Compound	Symmetry	Functional	Result
Au2Br6Ra	Immm, orthorhombic	DFT (r2SCAN)	volume of the unit cell 596.6 Å³; number of atoms in the cell 18
MnNbP	Pnma, orthorhombic	DFT-PBE	volume of the unit cell (12 atoms) 157.7 Å³; volume per atom 13.14 Å³
willemite-II trisilicon tetranitride	-	r²SCAN+rVV10	volume of the unit cell 266.3 Å³; number of formula units Z 4
Sc2TeSe	Cm	SevenNet-l3i5 (machine-learned potential)	volume of the unit cell 745.3 Å³; number of atoms in the cell 32
SnO	Cmc21	vdW-DF	volume of the unit cell 338.0 Å³; number of atoms in the cell 16
tantalum carbosulfide	C2/m, monoclinic	r²SCAN+D3(BJ)	volume of the unit cell (Z = 2) 158.6 Å³
Ti6N	C2/m	DFT (r2SCAN)	volume of the unit cell 215.6 Å³; number of formula units Z 2
CrIr	Pmma, orthorhombic	vdW-DF3-opt1	volume of the unit cell (Z = 2) 51.12 Å³
HfTiV4	F-43m, cubic	DFT (LDA)	volume of the unit cell 349.5 Å³; number of formula units Z 4
Be2SSe	I-42d, tetragonal	PET-OMAD-S (machine-learned potential)	volume of the unit cell 247.5 Å³; number of formula units Z 4; volume per atom 15.47 Å³
Hf13Li5N16	Pm, monoclinic	DFT (r2SCAN)	volume of the unit cell (34 atoms) 374.7 Å³
NaSrSnNbO6	F-43m	hybrid DFT (HSE06)	volume of the unit cell (40 atoms) 510.6 Å³